Compound  Space group  System  Method  Median free path (heat carriers) [nm]  Median speed (heat carriers) [km/s]  Median lifetime (heat carriers) [ps]
InAlS3  Cmc21  at 300 K  r²SCAN+rVV10  30  2.5  8.9
La2SiO4(CO3)  P-1, no. 2  absolute temperature 300 K  DFT-r2SCAN  12  2.5  4.5